Simulation summary

Ag migration by the interstitial mechanism in BN (zinc-blende, charge +1) was studied in RPA+ on r2SCAN's orbitals (remark: this method missed its lab check), where its migration barrier (in all three dimensions) equals 1.41 eV.
N3Ta2W (P3) (-4.5% biaxial strain parallel to (0001)) was studied in DFT (r2SCAN), where its computed band gap equals 0.00 eV.
Within r2SCAN, harmonic, GaLa2P (Cmcm) is found to have a lowest optical phonon at Γ (negative if imaginary) by r2SCAN of 44 cm⁻¹, a highest phonon at Γ without the LO shift by r2SCAN of 253 cm⁻¹, a lowest phonon among the waves that double the cell (negative if imaginary) by r2SCAN of 26 cm⁻¹, a most imaginary phonon (negative, or 0 if there is none) by r2SCAN of 0 cm⁻¹, a top of the phonon spectrum by r2SCAN of 260 cm⁻¹ and a mean phonon frequency by r2SCAN of 134 cm⁻¹.
Within DFT (r2SCAN), Sc12Fe6Bi (Im-3) is found to have a mean Bader charge (Sc) of 1.19 e, a mean Bader charge (Fe) of -1.95 e and a mean Bader charge (Bi) of -2.13 e.
Within DFT (r2SCAN), TiFePtGa (F-43m) is found to have an interband ε2 (3 eV) of 18 and an interband ε2 (5 eV) of 9.0.
Cs2N2Tb6Te7 (C2/m) was studied in r2SCAN+rVV10, where its hole mass (along b) equals 0.15 m_e, its hole mass (at 18° from the normal to the ab plane) equals 0.85 m_e and its hole mass (at 18° from a) equals 1.5 m_e.
Within DFT (r2SCAN), Ca6As3O2 (I4/mmm) is found to have an electrons per atom (filled shells, As 4s) of 1.8, a band centre from the Fermi level (filled shells, As 4s) of -9.11 eV, an electrons per atom (filled shells, As 4p) of 4.8, a band centre from the Fermi level (filled shells, As 4p) of -0.87 eV, an electrons per atom (filled shells, O 2p) of 5.4 and a band centre from the Fermi level (filled shells, O 2p) of -2.77 eV.
Within r2SCAN+rVV10 shifted to the HSE06 gap, InO8Te2V (P2_1/c) is found to have an onset of direct absorption at 1 per μm of 4.10 eV, a computed onset above band gap of 0.02 eV, an onset of direct absorption at 10 per μm of 4.57 eV, a direct absorption at 589 nm of 0.00 per μm and an efficiency of an ideal solar cell 0.5 μm thick by direct absorption of 0.0 %.